Calculated properties

1. Na2AuBr [Fm-3m]: vdW-DF-cx cell volume V (Z = 4) 379.1 Å³